Simulation summary

We ran r²SCAN+rVV10 on CdBi2 (Pnnm) and found that its formation energy from the elements is 0.1 eV per atom.
When Hg3Ho (P63/mmc) is calculated with r²SCAN, the formation energy from the elements is -0.4 eV per atom.
We ran r²SCAN + SOC on conduction electrons in La3ONSe2 (C2/m) and found that its S (900 K, doping 1e+18 cm⁻³) is -699 uV/K, its S (900 K, doping 1e+19 cm⁻³) is -502 uV/K, its S (900 K, doping 1e+20 cm⁻³) is -308 uV/K and its S (900 K, doping 1e+21 cm⁻³) is -133 uV/K.
We ran r²SCAN+rVV10 on AlBa2Te4 (P21/m) and found that its D_calc is 5.29 g/cm³, its energy relative to competing phases is 17 meV atom⁻¹, its cohesion energy is 4.03 eV per atom and its N(E_F) is 0.07 per eV per atom.
When Mn4SmNdSr2O12 (Cm) is calculated with PBEsol+DMFT at 600 K (remark: 4f levels left out; 4f moments left out), the DMFT magnetic-ion character of the band-edge states (lesser of the two edge values, 0 if there is no gap or a broad band defines it) is 0.00 % and the DMFT average long-lived local moment per Mn atom is 3.39 μ_B.
We ran r²SCAN+rVV10 with HSE06 band edges on the HfO2 (010) [Pbca]/monoclinic HfZrO4 (001) [ferroelectric hafnia (100)] heterojunction and found that its valence band discontinuity ΔE_v (positive if higher in HfO2) is -0.240 eV and its conduction band discontinuity ΔE_c (positive if higher in HfO2) is 0.0498 eV.
When Ga5RhTi6 (Immm) is calculated with r²SCAN, the mean atomic volume is 15 Å³/atom.
When Si on Al's site in Al2Se3 (Cc) (site 4a at 0 0.08 0) is calculated with HSE, the transition level (-/+) above E_v is 2.00 eV and the transition level (-/+) below E_c is 0.96 eV.